Calculated properties

With r²SCAN, we obtain for MgTa2Pd9 (I4/mmm) an average Bader charge of Mg of 1.61 e, an average Bader charge of Ta of 1.62 e and an average Bader charge of Pd of -0.54 e.
With r²SCAN, we obtain for PuAgSn (P6_3/mmc) an average Bader charge of Pu of 1.10 e, an average Bader charge of Ag of -0.54 e and an average Bader charge of Sn of -0.56 e.
With r2SCAN+U, we obtain for CoGa2TeO6 (C2/c) an average Bader charge of Co of 1.42 e, an average Bader charge of Ga of 1.95 e, an average Bader charge of Te of 2.43 e and an average Bader charge of O of -1.29 e.
With r²SCAN, we obtain for MgSn2O3 (Pnma) an average Bader charge of Mg of 1.75 e, an average Bader charge of Sn of 1.30 e and an average Bader charge of O of -1.45 e.
With r2SCAN+U, we obtain for Ca2TaVO6 (P-1) an average Bader charge of Ca of 1.61 e, an average Bader charge of Ta of 2.97 e, an average Bader charge of V of 1.98 e and an average Bader charge of O of -1.36 e.
With r²SCAN, we obtain for PdPtSbO6 (C2/c) an average Bader charge of Pd of 1.38 e, an average Bader charge of Pt of 1.68 e, an average Bader charge of Sb of 3.01 e and an average Bader charge of O of -1.01 e.
Calculations on SrAuZnGe2 (I-4m2) with r²SCAN yield an average Bader charge of Sr of 1.41 e, an average Bader charge of Au of -0.80 e, an average Bader charge of Zn of 0.26 e and an average Bader charge of Ge of -0.43 e.
Calculations on TiPtZn (Cmcm) with r²SCAN yield an average Bader charge of Ti of 1.56 e, an average Bader charge of Pt of -1.70 e and an average Bader charge of Zn of 0.14 e.